Simulation summary

Calculations on Ti3MoCu2 in P-3m1 with vdW-DF-cx yield a ΔHf of -0.09 eV/atom.
With GGA-PBEsol, we obtain for LiLaAg2 in R-3m a Debye temperature from elastic wave velocities of 209.8 K.
Calculations on Fe2B2O5 (iron(II) pyroborate) in P1 with r2SCAN+U yield a ΔE_hull of 65 meV atom⁻¹ and a ρ of 3.75 g/cc.
Calculations on a Li_Ga-Ti_Ga pair in β-gallium sesquioxide with HSE yield a pairing energy (positive = bound) for Li_Ga• + Ti_Ga• -> (Li_Ga-Ti_Ga)•• of 0.00 eV, a pairing energy (positive = bound) for Li_Ga× + Ti_Ga• -> (Li_Ga-Ti_Ga)• of 0.52 eV, a pairing energy (positive = bound) for Li_Ga′ + Ti_Ga• -> (Li_Ga-Ti_Ga)× of 0.86 eV and a pairing energy (positive = bound) for Li_Ga′′ + Ti_Ga• -> (Li_Ga-Ti_Ga)′ of 1.29 eV.
Calculations on 2H-stannic sulfide in P-3m1 (biaxial ε∥ = -3%, (0001) plane) with HSE06+D3(BJ) yield a calculated Eg of 2.27 eV. In the lab, SnS2 (P-3m1) shows a band gap of 2.1 eV (n-type).
With r²SCAN, we obtain for Dy3CoGaS7 in P63 an energy offset ΔE to the next same-spin valence band of 0.00 eV.
With r2SCAN+rVV10, we obtain for Ge2Te in Ama2 an average volume per atom of 26.4 Å³ per atom.
With HSE, we obtain for Pt2NiGa in P4/mmm (+2.25% [001]/[100] shear strain) (remark: doubtful: the cells may be in different spin or electronic states, so their differences needn't come from the stated change) a magnetic moment of 0.26 Bohr magnetons per atom.